DFT results

Ti₅Ga₁₁ (P4mm), point defect Mo_Ti (site 1 of 5), with 20% molybdenum by r2SCAN => electronic density of states near the Fermi level (within about 0.4 eV) 0.408 states/eV per atom, spin polarisation near the Fermi level 6.64 %, total spin moment per cell 0.887 Bohr magnetons, largest on-site spin moment 0.901 Bohr magnetons
BaCaN₄ (C2) by r2SCAN => electronic density of states near the Fermi level (within about 0.4 eV) 0.473 states/eV per atom
CrCuMn₂O₄F₄ (Immm) by r2SCAN => electronic density of states near the Fermi level (within about 0.4 eV) 0.298 states/eV per atom, spin polarisation near the Fermi level 94.47 %, largest on-site spin moment 3.404 Bohr magnetons
YCuSi (P6₃/mmc), point defect La_Y, 1/8 substitution by HSE06 => electronic density of states near the Fermi level (within about 0.4 eV) 0.263 states/eV per atom
Sn₇GeSi₆ (R3m), point defect In_Sn (site 6 of 7), 1/21 substitution by r2SCAN => electronic density of states near the Fermi level (within about 0.4 eV) 0.116 states/eV per atom
Nb3Si5C8 (P3m1), at 4 GPa by TASK => electronic density of states near the Fermi level (within about 0.4 eV) 0.302 states/eV per atom
Ru7Ge2Si5 (P4/mmm), Ga substituting for Si (site 2 of 3), 20% Ga by AM05 => electronic density of states near the Fermi level (within about 0.4 eV) 0.239 states/eV per atom
HfTaW₄C₄ (P2/m) by PBEsol => electronic density of states near the Fermi level (within about 0.4 eV) 0.424 states/eV per atom, Voigt–Reuss–Hill shear modulus 161.2 GPa, E_Hill 415.3 GPa, max. Γ phonon freq. (computed cell) 690.6 cm-1, mixing energy relative to HfW₂C₂ and TaW₂C₂ in the R3̄m structure -2.251 meV atom⁻¹, polycrystalline Poisson's ratio ν (Hill average) 0.288
IrRhIn₂ (P4/mmm), neutral point defect In_Rh, 32-atom simulation cell by PBEsol => electronic density of states near the Fermi level (within about 0.4 eV) 0.491 states/eV per atom
W2Si3Ge (Amm2) by PBEsol => electronic density of states near the Fermi level (within about 0.4 eV) 0.365 states/eV per atom
Y₆Rh₂Al₅SnGe₄ (Amm2) by r2SCAN => electronic density of states near the Fermi level (within about 0.4 eV) 0.348 states/eV per atom
SrNiCuAu (Pm), superlattice with 1/1 periodicity by LAK (remark: doubtful: the average over energy may be far from the value at the Fermi level itself, and can even change the other way) => electronic density of states near the Fermi level (within about 0.4 eV) 0.524 states/eV per atom
Co₆PdGe₄ (P3m1) by PBEsol+SOC => electronic density of states near the Fermi level (within about 0.4 eV) 1.067 states/eV per atom, largest on-site spin moment 1.282 Bohr magnetons, maximum absolute site-resolved orbital moment m_orb 0.123 Bohr magnetons
BaSrBi₁₀ (C2/m) by r2SCAN (remark: doubtful: it relaxed to a cell whose proportions differ from the given one's by over 8%) => electronic density of states near the Fermi level (within about 0.4 eV) 0.425 states/eV per atom, max. Γ phonon freq. (computed cell) 128.5 cm-1
Ca₂LaAlN (P4/mmm), neutral point defect V_Al, 30-atom simulation cell by r2SCAN => electronic density of states near the Fermi level (within about 0.4 eV) 0.591 states/eV per atom
Ta₄VW (Pmmm), superlattice with 2/2 periodicity by r2SCAN => electronic density of states near the Fermi level (within about 0.4 eV) 1.182 states/eV per atom
MgTi₂C (R3̄m), neutral point defect Mg_Ti, 28-atom simulation cell by mBEEF => electronic density of states near the Fermi level (within about 0.4 eV) 0.537 states/eV per atom
Hf₂Ir₂Co₂InGa (P4̄m2) by GAM => electronic density of states near the Fermi level (within about 0.4 eV) 0.417 states/eV per atom, spin polarisation near the Fermi level 40.78 %, largest on-site spin moment 1.108 Bohr magnetons
Ti4MoWSe2Te10 (Cm) by HSE06 => electronic density of states near the Fermi level (within about 0.4 eV) 0.495 states/eV per atom
Au8AgSn2 (C2/m), -1.5% uniaxial strain along [100], other dimensions held by PBEsol => electronic density of states near the Fermi level (within about 0.4 eV) 0.289 states/eV per atom, E_strain 2.126 meV atom⁻¹, σ (uniaxial, tension positive) -2.424 GPa
ScIrCoIn (F-43m) by HISS => electronic density of states near the Fermi level (within about 0.4 eV) 0.213 states/eV per atom
Mg2FeCo3 (R-3m), Ni substituting for Co, 1 in 12 by r2SCAN => electronic density of states near the Fermi level (within about 0.4 eV) 0.666 states/eV per atom, spin polarisation near the Fermi level -52.09 %, total spin moment per cell 27.39 Bohr magnetons, largest on-site spin moment 2.703 Bohr magnetons
CrB-type YSi, point defect Zr_Y, 1/16 substitution by r2SCAN => electronic density of states near the Fermi level (within about 0.4 eV) 0.484 states/eV per atom
Ti₂Co₄GaAl (P4/mmm), point defect Hg_Al, 1/4 substitution by r2SCAN => electronic density of states near the Fermi level (within about 0.4 eV) 0.468 states/eV per atom, spin polarisation near the Fermi level 43.90 %, total spin moment per cell 7.395 Bohr magnetons, largest on-site spin moment 0.839 Bohr magnetons
La₂Zn₃Si (Fmmm) by PBEsol => electronic density of states near the Fermi level (within about 0.4 eV) 0.729 states/eV per atom
Ru₂Co₃Si₁₀ (R3̄m) by vdW-DF-C09 => electronic density of states near the Fermi level (within about 0.4 eV) 0.393 states/eV per atom
In₆Ga (C2/m), point defect Si_In (next to 2 Ga and 10 In), 1/24 substitution by HSE06 (remark: doubtful) => electronic density of states near the Fermi level (within about 0.4 eV) 0.381 states/eV per atom
Ag₅Cu (Amm2) by PBEsol => electronic density of states near the Fermi level (within about 0.4 eV) 0.281 states/eV per atom
V₁₂CuGe₃ (Pmmm), neutral point defect Cu_V (site 3 of 5), 32-atom simulation cell by LDA => electronic density of states near the Fermi level (within about 0.4 eV) 1.223 states/eV per atom
Ti₃AlN₂ MAX phase, neutral point defect V_Al, 48-atom simulation cell by r2SCAN => electronic density of states near the Fermi level (within about 0.4 eV) 0.535 states/eV per atom
Lu₈AsP₃Sb₄ (I4/mmm) by HSE06 => electronic density of states near the Fermi level (within about 0.4 eV) 0.081 states/eV per atom
Zr10In3Bi3 (P-62m) by optPBE-vdW => electronic density of states near the Fermi level (within about 0.4 eV) 0.740 states/eV per atom